Computed values

formula & space group & system & method & remark & result \\
\hline
tetragonal Ba1 Ge1 Pt1 Si2 & No. 107 & - & DFT-r2SCAN & - & absorption of a small sphere in water (400 to 700 nm) 15 μm²/μm³; absorption of a small sphere in water (700 to 1350 nm) 5.4 μm²/μm³ \\
monoclinic B2 S6 Sr3 & No. 15 & Srᵢ center & r2SCAN with HSE06 band edges & further charges may be stable & zero phonon line (hole capture at charge +1) 2.05 eV; relaxation energy (hole capture at charge +1) 0.62 eV; mean phonon energy (hole capture at charge +1) 37 meV; lower bound on the Huang Rhys factor (hole capture at charge +1) 16.8; classical barrier to nonradiative capture (hole capture at charge +1) 0.82 eV; emission peak if radiative (hole capture at charge +1) 1.43 eV \\
monoclinic Hf1 Pb1 Rb2 Te4 & No. 10 & - & r2SCAN+rVV10 & - & energy above hull 14 meV/atom; cohesive energy 3.68 eV/atom; density 6.11 g/cm³; formation energy with spin-orbit coupling -0.965 eV/atom \\
rhombohedral Al2 Zn3 & No. 166 & - & DFT-r2SCAN & - & volume 15.1 Å³ per atom \\
Tl2SeBr6 & P21/c & - & r2SCAN+rVV10 & - & energy above hull 0.0 meV/atom; cohesive energy 2.37 eV/atom; density 5.87 g/cm³; formation energy with spin-orbit coupling -0.512 eV/atom \\
monoclinic Ca1 O8 Te3 & No. 15 & N_{O} center, 8f site at (0.1, 0.09, 0.41) & r2SCAN with HSE06 band edges & - & emission width at 300 K (electron capture at charge 0) 0.68 eV \\
tetragonal Br2 Cl4 Se1 Tl2 & No. 87 & - & HSEsol & - & electronic permittivity 4.66; lowest optical vibration at Γ 22 cm⁻¹; highest vibration at Γ, with the longitudinal shift 311 cm⁻¹ \\
tetragonal Au5 Ba2 Ge2 & No. 123 & - & DFT-r2SCAN & - & states at the Fermi level 0.34 per eV per atom \\